| compound | symmetry | case | method | remark | result |
|---|---|---|---|---|---|
| Ag2ZnSnS4 | I-42m | (101) surface, ending in half a plane of Zn over S, from the bulk band edges | DFT (r2SCAN) | - | surface ionization energy 5.72 eV |
| Hf₂Nb₃Ge₄ | Pnma, No. 62 | - | DFT (r2SCAN) | - | mean Bader charge (Hf) 1.46 e; mean Bader charge (Nb) 0.79 e; mean Bader charge (Ge) -1.32 e |
| Mg₆CdIn | P-6m2, No. 187 | - | DFT (r2SCAN) | - | width of hyperbolic range 0.00 eV; mean interband ε2 from 800 to 2500 nm 78 |
| CuMgIn₂Te₄ | I-42m, No. 121 | - | r²SCAN+rVV10 | - | reflectance (450 nm) 28 %; reflectance (550 nm) 28 %; reflectance (633 nm) 28 %; reflectance (650 nm) 28 % |
| YPu5P6 | C2/m | - | DFT (r2SCAN) | - | electrons per atom (filled shells, Y 4d) 1.8; electrons per atom (filled shells, Pu 6d) 2.4; electrons per atom (filled shells, Pu 5f) 5.2; band centre from the Fermi level (filled shells, Pu 5f) -1.21 eV; electrons per atom (filled shells, P 3p) 3.6; band centre from the Fermi level (filled shells, P 3p) -2.41 eV |
| UN2 | Fm-3m | - | HSE06+SOC | - | undoped Seebeck coefficient (900 K) 170 μV/K |
| Ti₄SnC₂Se | P-6m2, No. 187 | (11-20)-oriented surface, 6.4 Å film | hybrid DFT (HSE06) | doubtful: it includes the strain energy of another functional's geometry | surface energy 2.11 J/m2 |
| CsNaTeBr4Cl2 | C2 | - | DFT-PBEsol | - | formation energy -1.17 eV/atom |
| Cd₂Hg₃ZnS₆ | Cm, No. 8 | - | r²SCAN+D4 | - | hole mass (harmonic mean over directions) 0.260 m_e |
| CdZn₂Ge₃As₂P₄ | I-42d, No. 122 | (105)-oriented surface | DFT (r2SCAN) | - | surface energy 0.81 J/m2 |
| La₆C₂NS₃ | C2/m, No. 12 | - | DFT (r2SCAN) | - | states at the Fermi level 0.20 per eV per atom |
| Ta₂Sb₂S₇ | Imm2, No. 44 | - | r²SCAN+rVV10 | - | hole mass (along a) 0.86 m_e; hole mass (along b) 3.8 m_e; hole mass (along c) 4.0 m_e |
| LiVIrAl | F-43m, No. 216 | - | PET-OMat-S+D3(BJ) (machine-learned potential) | - | formation energy -0.64 eV/atom |
| Sr₂Rh₃PtBi₄ | P-4m2, No. 115 | - | r²SCAN+rVV10 | - | plasma frequency 4.02 eV; rms Fermi velocity 5.07 ×10⁵ m/s; resistivity times mean free path 16.2 ×10⁻¹⁶ Ω m²; lowest plasma frequency 2.35 eV; highest plasma frequency 4.64 eV; resistivity times mean free path along best axis 12.3 ×10⁻¹⁶ Ω m² |
| RuPtP | - | (110)-oriented film, about 8 Å thick | DFT-PBEsol | - | lattice constant a 3.924 Å; lattice constant b 5.549 Å; mean distance to the nearest neighbour 2.340 Å; height between the outermost atoms 5.876 Å |
| Fe₃CoRh₂ | Cmmm, No. 65 | - | DFT (r2SCAN) | - | site moments (Co) 2.02 μB |
| C₇H₃F₂N | P2₁/m, No. 11 | at 3 GPa | rVV10 | doubtful | electron effective mass 1.99 m_e |
| Bi₈Se₃ | R-3m, No. 166 | - | r²SCAN+rVV10 | metallic, and in good metals electrons carry most of the heat | bulk over shear modulus 1.90; longitudinal sound speed 2.66 km/s; transverse sound speed 1.48 km/s; mean sound speed 1.65 km/s; Debye temperature 154 K; minimum lattice thermal conductivity 0.31 W/(m K) |
| Ag₆GeO₄(SO₄) | I4₁/amd, No. 141 | (112)-oriented surface, Ag termination above O | DFT (r2SCAN) | - | tensile surface stress averaged over directions -0.5 N/m |
| Na2SiO3 | Cmc21 | neutral Si vacancy, Si-rich | DFT (r2SCAN) | - | formation energy 12.67 eV |
| Mg₄Hg₄S₇Se | P3m1, No. 156 | - | DFT-PBEsol | - | formation energy -0.76 eV/atom |
| Y₂Ni₄IrGa₃ | P-4m2, No. 115 | - | DFT (r2SCAN) | - | resistivity times mean free path along worst axis 26.0 ×10⁻¹⁶ Ω m²; spin polarisation of current 8 % |
| Nb2Pd5Pt5 | C2/m | - | DFT (r2SCAN) | - | plasma frequency 2.72 eV; rms Fermi velocity 2.97 ×10⁵ m/s; resistivity times mean free path 21.6 ×10⁻¹⁶ Ω m²; lowest plasma frequency 2.45 eV; highest plasma frequency 2.88 eV; resistivity times mean free path along best axis 18.8 ×10⁻¹⁶ Ω m² |
| AlB₃N₄ | P-43m, No. 215 | at 16 GPa | DD-RSH-CAM | - | calculated smallest direct gap 5.876 eV |
| Y₃P₂Se | I4/mmm, No. 139 | - | DFT (r2SCAN) | - | calculated band gap 0.00 eV |
| ZnTe (zinc telluride) | - | I incorporated on the Te sublattice, in the growth that favours it most | r²SCAN+rVV10 with HSE06 band edges | - | formation energy with Fermi level at valence band top (charge +1) -0.42 eV; formation energy with Fermi level at valence band top (charge 0) 1.89 eV |
| Po₂Bi₂S | R-3m, No. 166 | ultrathin sheet, 1 layer | DFT (LDA) | - | cleavage energy 0.38 J/m2 |
| K₂CeMgS₄ | P2/m, No. 10 | - | r²SCAN+rVV10 | - | hole mass (at 7° from a) 1.4 m_e; hole mass (at 7° from the normal to the ab plane) 4.7 m_e; hole mass (along b) 5.9 m_e |
| HfCoNiSi₂ | Cccm, No. 66 | +1.2% biaxial strain in the (001) plane | AM05 | - | density of states within about 0.2 eV of the Fermi level 0.601 states/eV per atom |
| Ge8S3SeTe4 | R-3m | - | r²SCANh | - | calculated smallest direct gap 0.578 eV |
| Cd₂SeS | P-4m2, No. 115 | - | r²SCAN+rVV10 | - | rms displacement along one axis at 298 K (Cd) 0.146 Å; rms displacement along one axis at 298 K (Se) 0.131 Å; rms displacement along one axis at 298 K (S) 0.129 Å |
| Ca2Ni2GaC | Immm | - | DFT (r2SCAN) | - | reflectance (450 nm) 42 %; reflectance (550 nm) 48 %; reflectance (633 nm) 48 %; reflectance (650 nm) 47 % |